Simulation summary

AgLiWO4 (space group C2) (C2 site ordering) was studied in r2SCAN, where its energy relative to the ordered I-4 structure equals 292.2 meV per atom.
InGa2AlSb4 (space group Ama2) was studied in PBEsol, where its energy relative to the ordered I-4 structure equals 8.344 meV per atom.